Crystal & Space group & Theory & Result \\
\hline
Ba2SbTeSe5 & Cmc21 & r2SCAN+rVV10 & field gradient Vzz (Sb) -11.5 ×10²¹ V/m²; field gradient's asymmetry (Sb) 0.23; quadrupole coupling size (Sb) 151 MHz; highest NQR line (Sb) 44.8 MHz; field gradient Vzz (Te) -72.1 ×10²¹ V/m²; field gradient's asymmetry (Te) 0.00 \\
orthorhombic Fe2NiPt & Pmmm & r²SCAN & field gradient Vzz (Fe) 3.06 ×10²¹ V/m²; field gradient's asymmetry (Fe) 0.75; field gradient Vzz (Ni) 2.23 ×10²¹ V/m²; field gradient's asymmetry (Ni) 0.14; quadrupole coupling size (Ni) 8.73 MHz; highest NQR line (Ni) 4.38 MHz \\